When As in place of Si at the interface of SiO2 on Si(110), graded model (1.59×10¹⁴ per cm²) is calculated with r2SCAN (remark: another sort of site lies lower; a nearly equal site gives another shift; includes band bending; an idealized interface; this method failed its lab check), the upward shift of the SiO2 band edges relative to silicon caused by the dopant is -0.52 eV.